r²SCAN gives MnSiN2 [Pna2_1] (absolute temperature 300 K) a lattice thermal conductivity of 43 W/(m K), an isotopically pure lattice thermal conductivity of 43 W/(m K), a lattice thermal conductivity in 100 nm grains of 11 W/(m K), a lattice thermal diffusivity of 17 mm²/s, an isochoric heat capacity of 2.50 MJ/(m³ K) and a heat capacity weighted anharmonic linewidth percent of frequency of 0.64.
r²SCAN predicts that Zn2GeSiAs4 [I-4] (at 600 K) has a lattice thermal conductivity (a) of 8.8 W/(m K), a lattice thermal conductivity (b) of 8.8 W/(m K) and a lattice thermal conductivity (c) of 8.7 W/(m K).
r2SCAN+rVV10 predicts that HgIn4As4Se [R3m] (absolute temperature 600 K) has a lattice thermal conductivity of 1.2 W/(m K), an isotopically pure lattice thermal conductivity of 1.2 W/(m K), a lattice thermal conductivity in 100 nm grains of 1.0 W/(m K), a lattice thermal diffusivity of 0.82 mm²/s, an isochoric heat capacity of 1.45 MJ/(m³ K) and a heat capacity weighted anharmonic linewidth percent of frequency of 6.3.
r²SCAN predicts that La2CuTiS5 [Cmc21] (at 300 K) has a lattice thermal conductivity of 2.9 W/(m K), an isotopically pure lattice thermal conductivity of 3.0 W/(m K), a lattice thermal conductivity in 100 nm grains of 1.9 W/(m K), a lattice thermal diffusivity of 1.6 mm²/s, an isochoric heat capacity of 1.85 MJ/(m³ K) and a heat capacity weighted anharmonic linewidth percent of frequency of 2.0.
r2SCAN+rVV10 predicts that ZnIn2Se4 [P-42m] (absolute temperature 300 K) has a lattice thermal conductivity (a) of 6.2 W/(m K), a lattice thermal conductivity (b) of 6.2 W/(m K) and a lattice thermal conductivity (c) of 5.9 W/(m K).
r2SCAN+U predicts that MnSi(BO3)2 [R-3] (absolute temperature 600 K) has a lattice thermal conductivity (a) of 8.6 W/(m K), a lattice thermal conductivity (b) of 8.6 W/(m K) and a lattice thermal conductivity (c) of 4.7 W/(m K).
r²SCAN gives Cs2NaErF6 double perovskite (absolute temperature 300 K) a lattice thermal conductivity of 1.1 W/(m K), an isotopically pure lattice thermal conductivity of 1.1 W/(m K), a lattice thermal conductivity in 100 nm grains of 0.91 W/(m K), a lattice thermal diffusivity of 0.52 mm²/s, an isochoric heat capacity of 2.09 MJ/(m³ K) and a heat capacity weighted anharmonic linewidth percent of frequency of 6.0.
r2SCAN+rVV10 gives BaY2Te4 [Pnma] (absolute temperature 300 K) a lattice thermal conductivity of 1.8 W/(m K), an isotopically pure lattice thermal conductivity of 1.8 W/(m K), a lattice thermal conductivity in 100 nm grains of 1.3 W/(m K), a lattice thermal diffusivity of 1.6 mm²/s, an isochoric heat capacity of 1.14 MJ/(m³ K) and a heat capacity weighted anharmonic linewidth percent of frequency of 1.3.
r²SCAN predicts that L12 FePd3 (absolute temperature 600 K) (remark: metallic, and in good metals electrons carry most of the heat; the lattice part leaves out scattering by electrons, so may be too high) has a lattice thermal conductivity of 2.4 W/(m K), an isotopically pure lattice thermal conductivity of 2.4 W/(m K), a lattice thermal conductivity in 100 nm grains of 2.1 W/(m K), a lattice thermal diffusivity of 0.83 mm²/s, an isochoric heat capacity of 2.85 MJ/(m³ K) and a heat capacity weighted anharmonic linewidth percent of frequency of 6.2.
r²SCAN gives Ba3NbF10 [Cmcm] (absolute temperature 300 K) a lattice thermal conductivity (a) of 1.2 W/(m K), a lattice thermal conductivity (b) of 1.1 W/(m K) and a lattice thermal conductivity (c) of 1.7 W/(m K).
r²SCAN gives TbAsSe [Pnma] (absolute temperature 300 K) (remark: metallic, and in good metals electrons carry most of the heat; the lattice part leaves out scattering by electrons, so may be too high) a lattice thermal conductivity of 5.9 W/(m K), an isotopically pure lattice thermal conductivity of 6.0 W/(m K), a lattice thermal conductivity in 100 nm grains of 4.5 W/(m K), a lattice thermal diffusivity of 3.3 mm²/s, an isochoric heat capacity of 1.77 MJ/(m³ K) and a heat capacity weighted anharmonic linewidth percent of frequency of 0.71.
r²SCAN predicts that K2Al(SO4)F3 [Pbcn] (absolute temperature 300 K) has a lattice thermal conductivity of 1.1 W/(m K), an isotopically pure lattice thermal conductivity of 1.1 W/(m K), a lattice thermal conductivity in 100 nm grains of 1.1 W/(m K), a lattice thermal diffusivity of 0.52 mm²/s and an isochoric heat capacity of 2.15 MJ/(m³ K).